Simulation summary

Task: estimate the r2SCAN result for monoclinic BaYInO₄ in P2₁/c (at 300 K).
Answer: 50% thermal conductivity accumulation frequency at 100 nm grain size 52 cm^-1 and 90% thermal conductivity accumulation frequency at 100 nm grain size 200 cm^-1

Task: estimate the r2SCAN + SOC result for cubic TiPtSi in F-43m.
Answer: valence-band spin-orbit splitting ΔSO 0.58 eV, valence-band spin splitting 0.00 meV and SOC-induced conduction-band spin splitting 0.00 meV

Q: What does r2SCAN give for tetragonal La₂SF₄ in P4₂/mnm?
A: The absolute value of the nuclear quadrupole coupling constant of sulfur is 2.23 MHz, the highest zero-field quadrupole resonance frequency of the S nuclei is 1.12 MHz, the main component Vzz of the EFG tensor at F is -4.09 ×10²¹ V/m² and the asymmetry parameter η of the F EFG tensor is 0.40.

Task: estimate the r2SCAN+U result for orthorhombic Sr₄CoSbO₈ in Cmmm (at 300 K).
Answer: size of cubic forces relative to harmonic forces in per cent for classical thermal motion 15, percent 4-phonon contribution to τ⁻¹ of heat-carrying phonons 26 and wave-like tunneling share of κL in percent 26

Task: estimate the rVV10 result for CdI2-type silicon disulfide (-1.5% biaxial strain in the (0001) plane).
Answer: theoretical VBM–CBM gap 1.27 eV

Task: estimate the r2SCAN+rVV10 result for trigonal antimony triselenide in P-3m1.
Answer: enthalpy of formation -0.27 eV per atom
When Sb2Se3 (phase not stated) is measured, the formation enthalpy is -133 kJ/mol (298.15 K, derived from enthalpy of mixing at 935 K, liquid mixing calorimetry).

Task: estimate the r2SCAN result for orthorhombic MnInCrSe₃ in Cmcm.
Answer: mean onsite force constant of the manganese atoms 103 N/m, mean onsite force constant of the indium atoms 24 N/m, mean onsite force constant of the chromium atoms 116 N/m and mean onsite force constant of the selenium atoms 99 N/m

Task: estimate the r2SCAN+rVV10 result for the (210) surface of K2Te3 in Pnma (ending in KTe over Te).
Answer: outward shift δz of outer Te atoms with respect to mid-slab 0.05 angstrom and outward shift δz of outer K atoms with respect to mid-slab -0.12 angstrom

Task: estimate the HSE06 + SOC result for free holes in hexagonal CoAuS₂ in P6₃/mmc.
Answer: absolute Seebeck coefficient S(T = 600 K) at doping level N = 1e+18 cm⁻³ 541 uV/K, absolute Seebeck coefficient S(T = 600 K) at doping level N = 1e+19 cm⁻³ 346 uV/K and absolute Seebeck coefficient S(T = 600 K) at doping level N = 1e+20 cm⁻³ 170 uV/K

Task: estimate the r2SCAN result for trigonal SnHgS₂ in P-3m1.
Answer: enthalpy of formation -0.35 eV per atom

Q: What does WC give for rhombohedral BiAlO₃ (remark: doubtful: it includes the strain energy of another functional's geometry)?
A: The enthalpy of formation is -2.16 eV per atom.

Q: What does r2SCAN give for Ba2BiScO5 in Cmc21?
A: The spontaneous polarization Ps is 41.5 μC cm⁻², the switching energy barrier ΔE (upper limit) is 93.8 meV per atom, the upper limit on the depth of the polar energy well is 93.8 meV per atom, the upper limit on the intrinsic ferroelectric switching field Esw is 33.6 MV/cm and the energy difference ΔE (non-polar reference minus polar structure) is 93.8 meV per atom.